{"compound": "LaCoNiIr3", "space_group": "P-6m2", "system": "(30-31) surface", "method": "DFT (r2SCAN)", "γ_surf [J/m^2]": 2.1}
{"compound": "pyrochlore yttrium pyrogermanate", "space_group": "Fd-3m", "system": "p-type conduction", "method": "HSE06 with spin–orbit coupling", "largest ratio of power factor to scattering time at room temperature [×10¹⁰ W/(m K² s)]": 36, "largest ratio of power factor to scattering time at 600 K [×10¹⁰ W/(m K² s)]": 53, "largest ratio of power factor to scattering time at 900 K [×10¹⁰ W/(m K² s)]": 55}
{"compound": "gallium oxide (Ga2O3)", "space_group": "Pbcn", "system": "conduction electrons", "method": "HSE06 with spin–orbit coupling", "Seebeck coefficient S at T = 600 K and doping concentration 1e+18 cm⁻³ [uV/K]": -404, "Seebeck coefficient S at T = 600 K and doping concentration 1e+19 cm⁻³ [uV/K]": -213, "Seebeck coefficient S at T = 600 K and doping concentration 1e+20 cm⁻³ [uV/K]": -70}
{"compound": "ordered Na0.5Li1.5Si3", "space_group": "Pnma", "system": "p-type conduction", "method": "HSE06 with spin–orbit coupling", "largest ratio of power factor to scattering time at room temperature [×10¹⁰ W/(m K² s)]": 3.6, "largest ratio of power factor to scattering time at 600 K [×10¹⁰ W/(m K² s)]": 9.0}
{"compound": "ZrV4W", "space_group": "F-43m", "method": "DFT (r2SCAN)", "total magnetic moment per atom [Bohr magnetons per atom]": 0.1}
{"compound": "NaBrF2", "space_group": "P6_3/mmc", "system": "at 8 GPa", "method": "PET-OMAD-S (machine-learned potential)", "lowest optical phonon frequency at Γ (imaginary shown as negative) [1/cm]": -68.62}
{"compound": "rhombohedral LaAlO3(01-12)/α-CdP2(100) interface", "method": "r²SCAN+rVV10", "shortest nearest-neighbour distance across the interface [angstrom]": 2.12}
{"compound": "Ag5BiTe6", "space_group": "C2/m", "system": "Ag_Te^0 center (site 2 of 2), 36-atom cell", "method": "DFT-PBEsol", "D(E) averaged from about 0.4 eV below to about 0.4 eV above EF [states/eV per atom]": 0.471}
{"compound": "Sr2AgPtO6", "space_group": "P2_1/c", "method": "DFT (r2SCAN)", "one-dimensional rms displacement of Ag atoms at 0 K [angstrom]": 0.036, "one-dimensional rms displacement of Sr atoms at 0 K [angstrom]": 0.042, "one-dimensional rms displacement of Pt atoms at 0 K [angstrom]": 0.028, "one-dimensional rms displacement of O atoms at 0 K [angstrom]": 0.062}
{"compound": "KLuPo2", "space_group": "P63/mmc", "method": "r²SCAN shifted to the HSE06 gap with spin–orbit coupling", "calculated absorption edge offset above Eg [eV]": 0.59, "photon energy at which the direct absorption coefficient reaches 10 μm⁻¹ [eV]": 1.92, "direct absorption coefficient at 589 nm [per μm]": 23, "maximum theoretical PV efficiency for a 0.5-micrometer-thick absorber (direct absorption only) [%]": 17.2}
{"compound": "barium hexafluoropalladate (BaPdF6)", "space_group": "R-3m", "method": "DFT (r2SCAN)", "stiffness coefficient c11 [GPa]": 90.7, "stiffness coefficient c12 [GPa]": 40.7, "stiffness coefficient c13 [GPa]": 32.3, "stiffness coefficient c33 [GPa]": 124, "stiffness coefficient c44 [GPa]": 19.3, "stiffness coefficient c14 [GPa]": -2.1}
{"compound": "Ca3ZnO4", "space_group": "P4/mmm", "method": "DFT (r2SCAN)", "electron band mass [mₑ]": 0.43}
{"compound": "Sc3AlTe6", "space_group": "Cmc21", "method": "r²SCAN+rVV10", "Al-site Vzz [×10²¹ V/m²]": 0.90, "EFG asymmetry parameter η at the Al site": 0.85, "unsigned quadrupole coupling constant (QCC) of Al [MHz]": 3.18, "highest-frequency Al NQR line [MHz]": 0.861}
{"compound": "hexagonal copper(II) selenide", "system": "p-type conduction", "method": "r²SCAN with spin–orbit coupling", "remark": "The undoped crystal's own electrons and holes change the coefficient by 10 μV/K or more up to 10²¹ per cm³ at 300 K, up to 10²¹ at 600 K and up to 10²¹ at 900 K, and the second set's often at heavier doping and lower temperature too. Those values hang on the overlap, and on giving electrons and holes the same relaxation time. r2SCAN can close a real gap", "Seebeck coefficient S at room temperature and doping concentration 1e+18 cm⁻³ [uV/K]": 8, "Seebeck coefficient S at room temperature and doping concentration 1e+19 cm⁻³ [uV/K]": 8, "Seebeck coefficient S at room temperature and doping concentration 1e+20 cm⁻³ [uV/K]": 8, "Seebeck coefficient S at room temperature and doping concentration 1e+21 cm⁻³ [uV/K]": 7}
{"compound": "InSe on HfNI", "method": "r²SCAN+rVV10", "binding energy between the layers [meV/Å²]": 13.29, "interface spacing [angstrom]": 3.648, "interface dipole energy [eV]": 0.10}
{"compound": "LiI7", "space_group": "P-1", "method": "r²SCAN+rVV10", "Li-site Vzz [×10²¹ V/m²]": 0.079, "EFG asymmetry parameter η at the Li site": 0.84, "unsigned quadrupole coupling constant (QCC) of Li [MHz]": 0.076, "highest-frequency Li NQR line [MHz]": 0.042}
{"compound": "In2P2O7", "space_group": "P2_1/c", "system": "conduction electrons", "method": "r²SCAN with spin–orbit coupling", "Seebeck coefficient S at T = 900 K and doping concentration 1e+18 cm⁻³ [uV/K]": -698, "Seebeck coefficient S at T = 900 K and doping concentration 1e+19 cm⁻³ [uV/K]": -500, "Seebeck coefficient S at T = 900 K and doping concentration 1e+20 cm⁻³ [uV/K]": -303, "Seebeck coefficient S at T = 900 K and doping concentration 1e+21 cm⁻³ [uV/K]": -116}
{"compound": "V4MnRu", "space_group": "P4/mmm", "method": "DFT (r2SCAN)", "total magnetic moment per atom [Bohr magnetons per atom]": 0.0}
{"compound": "spinel CdSc2S4", "system": "Vac_S^0 center, S-rich", "method": "r²SCAN+rVV10", "defect formation energy [eV]": 3.6}
{"compound": "HfNi2ZnAl4", "space_group": "I4/mmm", "method": "DFT (r2SCAN)", "NN Ni–Al separation [angstrom]": 2.39, "NN Hf–Zn separation [angstrom]": 2.81}
{"compound": "amorphous In69Zn31 oxide", "method": "r²SCAN+rVV10", "remark": "a learned potential made the glass; this method failed its lab check; its conductivities tend to be low", "AF thermal conductivity at 100 K [W/m·K]": 0.470, "AF thermal conductivity at 150 K [W/m·K]": 0.616, "AF thermal conductivity at 200 K [W/m·K]": 0.715, "AF thermal conductivity at 250 K [W/m·K]": 0.781, "AF thermal conductivity at 400 K [W/m·K]": 0.879, "AF thermal conductivity at 500 K [W/m·K]": 0.907}
{"compound": "WPd2Pt", "space_group": "I4/mmm", "system": "+4.5% biaxial strain in the (001) plane", "method": "DFT (r2SCAN)", "unit cell dimension a [angstrom]": 4.011, "lattice constant c [angstrom]": 7.714, "density ρ [g/cc]": 15.83, "average nearest-neighbor distance [angstrom]": 2.783, "shortest bond length from Pt to its first coordination sphere [angstrom]": 2.783, "longest Pt bond length in the first coordination shell [angstrom]": 2.837}
{"compound": "Hf2WRu3Si3", "space_group": "Amm2", "method": "PET-OMat-S (machine-learned potential)", "K0 [GPa]": 212}
{"compound": "junction between Ge and Sn0.125Si0.875, pseudomorphic on Si(001)", "method": "HSE06 with spin–orbit coupling", "CBM of Sn0.125Si0.875 relative to Ge [eV]": -0.422, "VBM of Ge relative to Sn0.125Si0.875 [eV]": 0.567, "calculated bandgap of Ge [eV]": 0.455, "calculated bandgap of Sn0.125Si0.875 [eV]": 0.600}